## trigonal Cu2VAlO4 (P-3m1)
PBEsol+DMFT results
γ: 32.040 mJ/(mol K²)

## RbAg4Br7 (Immm)
r2SCAN+rVV10 results
convex hull distance ΔE_hull: 10 meV per atom
energy of cohesion: 2.65 eV atom⁻¹
D(E_F): 0.43 per eV per atom
γ_band: 12.0 mJ/(mol K²)
mass density: 5.45 g/cc

## orthorhombic ZrWMn (Imma)
DFT (r2SCAN) results
convex hull distance ΔE_hull: 72 meV per atom
energy of cohesion: 5.71 eV atom⁻¹
D(E_F): 0.52 per eV per atom
γ_band: 3.66 mJ/(mol K²)
mass density: 10.81 g/cc
formation energy per atom including spin-orbit coupling: -0.075 eV atom⁻¹

## trigonal Y2RuGa6 (P-3m1)
DFT (r2SCAN) results
convex hull distance ΔE_hull: 107 meV per atom
energy of cohesion: 4.06 eV atom⁻¹
D(E_F): 0.64 per eV per atom
γ_band: 13.59 mJ/(mol K²)
mass density: 7.08 g/cc

## tetragonal Co4RhGa5 (P4/mmm)
DFT (r2SCAN) results
convex hull distance ΔE_hull: 4 meV per atom
energy of cohesion: 4.15 eV atom⁻¹
D(E_F): 0.27 per eV per atom
γ_band: 6.5 mJ/(mol K²)
mass density: 9.48 g/cc

## rhombohedral K3Ag3As2 (R-3m)
r2SCAN+rVV10 results
Cv (T = 50 K): 99.2 J/(mol K)
Cv (T = 100 K): 158.4 J/(mol K)
Cv (T = 200 K): 187.2 J/(mol K)
Cv (T = 298 K): 193.6 J/(mol K)
Cv (T = 600 K): 198.4 J/(mol K)
Cv (T = 1000 K): 199.2 J/(mol K)

## tetragonal Mg7NiO8 (P4/mmm)
r2SCAN+U results
Cv (T = 50 K): 10 J/(mol K)
Cv (T = 100 K): 69 J/(mol K)
Cv (T = 200 K): 218 J/(mol K)
Cv (T = 298 K): 296 J/(mol K)
Cv (T = 600 K): 370 J/(mol K)
Cv (T = 1000 K): 387 J/(mol K)

## hexagonal C40 TiSi2
PBEsol+DMFT results
γ: 3.243 mJ/(mol K²)
lab value: TiSi2 (face-centred orthorhombic, Fddd): Sommerfeld coefficient = 3.36 mJ/(mol K²) (single crystal, low-temperature heat capacity)

## tetragonal Fe2Rh4InGa (P4/mmm)
DFT (r2SCAN) results
convex hull distance ΔE_hull: 6 meV per atom
energy of cohesion: 5.00 eV atom⁻¹
D(E_F): 0.41 per eV per atom
γ_band: 7.84 mJ/(mol K²)
mass density: 10.37 g/cc

## cubic PbZr3O4F6 (Fm-3m)
DFT (r2SCAN) results
Cv (T = 50 K): 42 J/(mol K)
Cv (T = 100 K): 118 J/(mol K)
Cv (T = 200 K): 230 J/(mol K)
Cv (T = 298 K): 281 J/(mol K)
Cv (T = 600 K): 329 J/(mol K)
Cv (T = 1000 K): 342 J/(mol K)

## rhombohedral SrCr4Se8 (R-3m)
r2SCAN+rVV10 results
Cv (T = 50 K): 104 J/(mol K)
Cv (T = 100 K): 214 J/(mol K)
Cv (T = 200 K): 289 J/(mol K)
Cv (T = 298 K): 307 J/(mol K)
Cv (T = 600 K): 320 J/(mol K)
Cv (T = 1000 K): 322 J/(mol K)

## trigonal WCo4Al (10-10) (P-3m1), film 12.0 angstroms in thickness
PBEsol+DMFT results
γ: 46.860 mJ/(mol K²)

## trigonal V5S6 (P-31c)
PBEsol+DMFT results
γ: 28.35 mJ/(mol K²)

## orthorhombic ScPdGa (Pnma)
DFT (r2SCAN) results
convex hull distance ΔE_hull: 0.0 meV per atom
energy of cohesion: 4.55 eV atom⁻¹
D(E_F): 0.45 per eV per atom
γ_band: 3.21 mJ/(mol K²)
mass density: 7.10 g/cc

## cubic ZrVF6 (Fm-3m)
r2SCAN+U results
Cv (T = 50 K): 40.0 J/(mol K)
Cv (T = 100 K): 91.2 J/(mol K)
Cv (T = 200 K): 144.0 J/(mol K)
Cv (T = 298 K): 167.2 J/(mol K)
Cv (T = 600 K): 189.6 J/(mol K)
Cv (T = 1000 K): 196.0 J/(mol K)

## La3Mg (I4/mmm)
DFT (r2SCAN) results
convex hull distance ΔE_hull: 35 meV per atom
energy of cohesion: 3.42 eV atom⁻¹
D(E_F): 1.13 per eV per atom
γ_band: 10.68 mJ/(mol K²)
mass density: 5.46 g/cc